According to PBEsol, ScCuSi in Cmcm has a cell volume V of 185.0 Å³ and a number of formula units Z of 4.
At the optB88-vdW level, Zr2S2TeSe in P3m1 shows a cell volume V of 307.7 Å³, a number of formula units Z of 2 and a volume per atom of 25.64 Å³.
According to PBEsol, BaIr2P2 (barium iridium phosphide) in I4/mmm has a cell volume V (10 atoms) of 194.3 Å³ and a volume per atom of 19.43 Å³.
At the PW91 level, B2 RuSi shows a cell volume V of 25.52 Å³ and a number of formula units Z of 1.
According to LDA, HfVO4 (hafnium vanadium oxide) in Pmc21 has a cell volume V of 201.1 Å³ and a number of formula units Z of 2.
At the HSE06 level, SrMg2O3 (strontium magnesium oxide) in Cmc21 shows a cell volume V of 342.5 Å³, a number of formula units Z of 4 and a volume per atom of 14.27 Å³.
At the r2SCAN+D3(BJ) level, ZrS2 (zirconium sulfide) in P63mc shows a cell volume V (6 atoms) of 138.1 Å³.
At the r2SCAN level, Al3O3(PO4) in C2 shows a cell volume V of 538.6 Å³ and a number of atoms in the cell of 44.